DFT-PBEsol predicts that LiCo2Sn [Fm-3m] has a unit cell volume of 200.5 Å³ and a number of formula units Z of 4.
HISS gives Hf2Cu2SnSiAs2 [P-4m2] a cell volume V of 135.2 Å³, a number of formula units Z of 1 and a volume per atom of 16.89 Å³.
HISS predicts that NaLi2AgI4 [Aem2] has a volume of the conventional unit cell of 1156 Å³ and a number of formula units Z of 4.
DFT-r2SCAN gives MgZnS2 [#123] a volume of the conventional unit cell of 67.69 Å³ and a number of formula units Z of 1.